Within DFT-r2SCAN, La3GaO6 (space group Cmc21) is found to have a r.m.s. amplitude of vibration of oxygen parallel to the a axis at 298 K of 0.094 Å, an O rms displacement from equilibrium along b, ⟨u_b²⟩^(1/2), at 298 K of 0.088 Å and an rms displacement of O along c at 298 K of 0.085 Å.
Within G₀W₀@r2SCAN (with r2SCAN's spin-orbit coupling added), CsTlSiSe3 (space group C2/m) is found to have a calculated G0W0+SOC direct band gap of 3.71 eV and a calculated G₀W₀+SOC gap difference E_g(direct) − E_g(fundamental) of 0.30 eV.
CrGa₃ (space group No. 136) was studied in DFT-r2SCAN, where its electron effective mass in the ab plane equals 0.55 m_0 and its effective mass of electrons along the crystallographic c axis equals 0.52 m_0.
Li on Mg's site in LiNbO3-type MgTiO3 (space group R3c) was studied in DD-RSH-CAM, where its trap level E_t − E_v (+3/+2) equals 1.64 eV, its trap depth E_c − E_t (+3/+2) equals 4.82 eV, its trap level E_t − E_v (0/-1) equals 1.86 eV and its trap depth E_c − E_t (0/-1) equals 4.59 eV.
Within DFT-HSE06, LiEuNiF₆ (space group No. 163) is found to have a calculated minimum direct energy gap of 3.39 eV.
Hf₃Pt₄Bi₄ (space group No. 121) was studied in r2SCAN shifted to the HSE06 gap, where its static index of refraction (electronic only) equals 4.46, its electronic contribution to the dielectric constant equals 19.9, its index of refraction n for 589 nm light equals 4.88, its long-wavelength birefringence equals 0.168, its birefringence at a wavelength of 589 nm equals 0.388 and its direct optical absorption onset E_onset at 1 μm⁻¹ equals 0.79 eV.
Within r2SCAN+rVV10, BaAu₂SnS₄ (space group No. 20) is found to have a V_zz(Ba) of 5.35 ×10²¹ V/m², an EFG asymmetry parameter η at the Ba site of 0.32, a Ba quadrupolar coupling magnitude of 30.5 MHz, a position of the highest-frequency peak in the barium NQR spectrum of 15.5 MHz, a V_zz(Sn) of 2.76 ×10²¹ V/m² and an EFG asymmetry parameter η at the Sn site of 0.21.
Ti₂ZnGa₃ (space group No. 166) was studied in PET-MAD-S 1.6 (machine-learned potential), where its polycrystalline shear modulus in the Voigt-Reuss-Hill approximation equals 73.06 GPa, its VRH Young's modulus equals 177.3 GPa, its elastic modulus C11 equals 192.0 GPa, its elastic modulus C12 equals 53.60 GPa, its elastic modulus C13 equals 54.34 GPa and its elastic modulus C33 equals 223.0 GPa.
Li₇Pt₂Ag₉Sn₆ (space group No. 25) was studied in DFT-r2SCAN, where its bulk modulus equals 76 GPa.
α-Li₃CrF₆ was studied in r2SCAN+U, where its magnetization M equals 0.00 μB/atom.
Ge₃AsP₂ (space group No. 12) was studied in r2SCAN+rVV10, where its occupied As 4p band center relative to the valence band maximum equals -3.39 eV, its P 3p PDOS per atom integrated over occupied states equals 3.5 and its occupied P 3p band center relative to the valence band maximum equals -3.70 eV.
Within DFT-r2SCAN, Gd₃Pd₂ (space group No. 14) is found to have a Gd 5d PDOS per atom integrated over occupied states of 2.0, an E_F-referenced center of mass of the occupied Gd 5d partial DOS of -1.90 eV, a Gd 4f PDOS per atom integrated over occupied states of 7.0, an E_F-referenced center of mass of the occupied Gd 4f partial DOS of -5.59 eV, a Pd 4d PDOS per atom integrated over occupied states of 9.3 and an E_F-referenced center of mass of the occupied Pd 4d partial DOS of -3.46 eV.
Within DFT-HSE06, LiAsF6·H2O (space group Imma) is found to have a calculated band gap of 7.10 eV.
Te on Sb's site in LaZnSbO (space group P4/nmm) was studied in r2SCAN with HSE06 band edges, where its trap level E_t − E_v (+1/0) equals 0.58 eV and its trap depth E_c − E_t (+1/0) equals 0.00 eV.
Ac₂H₅ (space group No. 141) was studied in DFT-r2SCAN, where its minimum Ac–H interatomic distance equals 2.51 Å and its H–H nearest-neighbor distance equals 2.59 Å.
cubic PbS (100) grown on hexagonal WSe₂ (0001) was studied in r2SCAN+rVV10 with HSE06 band edges, where its valence-band offset (PbS minus WSe₂) equals 0.745 eV.